Simulation summary

According to r2SCAN+DMFT at 600 K with a fixed double counting, Fe<sub>2</sub>Gd<sub>2</sub>CP<sub>2</sub> (C2/m) has a magnetic-ion character at the poorer band edge in DMFT, set to 0 if gapless or if a wide band determines the gap of 0.00 % and a DMFT lasting moment m averaged over the Fe sites of 0.20 Bohr magnetons.
At the PBEsol+DMFT at 600 K with a fixed double counting level, Fe<sub>5</sub>Ge (P4/mmm) (double counting: fixed, bands: pbesol, kelvin: 600) shows a magnetic-ion character at the poorer band edge in DMFT, set to 0 if gapless or if a wide band determines the gap of 0.00 % and a DMFT lasting moment m averaged over the Fe sites of 1.69 Bohr magnetons.